r2SCAN+U run on MnMo2O6 [P4_2/mnm, #136] finished: mean atomic volume = 11 Å^3/atom
r²SCAN run on CeZr4N5 [R-3m, #166] finished: mean atomic volume = 13 Å^3/atom